Computed values

r2SCAN predicts that KB3C in Pnma has a volume of the conventional unit cell of 194.4 Å³ and a number of formula units Z of 4. r2SCAN predicts that LaCoSiN in P4/nmm, #129 has a cell volume (8 atoms) of 120.4 Å³. vdW-DF-cx predicts that YCoBN in P4/nmm has a unit cell volume of 88.99 Å³ and a number of formula units Z of 2. PBEsol predicts that ZnMoF₆ in R-3, #148 has a volume of the conventional unit cell (hexagonal axes) of 321.3 Å³, a number of atoms in the cell of 24 and a volume per atom of 13.39 Å³. PBEsol predicts that YGaAl₂N₄ in P-42m, #111 has a volume of the conventional unit cell (8 atoms) of 99.02 Å³ and a volume per atom of 12.38 Å³. r2SCAN predicts that Pd₂AgCd in I4/mmm, #139 has a unit cell volume of 131.7 Å³ and a number of atoms in the cell of 8. HSE06 gives GeSi₂C₂Sn in I-4m2, #119 a unit cell volume of 184.2 Å³, a number of formula units Z of 2 and a volume per atom of 15.35 Å³. PBE predicts that ScBi₂AlO₆ in R3, #146 has a cell volume V (hexagonal axes, 30 atoms) of 492.4 Å³.